PtPd2 (Cmcm), uniaxially strained by -4.5% along [001] by r2SCAN → maximum distance from Pt to its first-shell neighbors 2.878 angstrom, mean transverse normal strain 2.255 %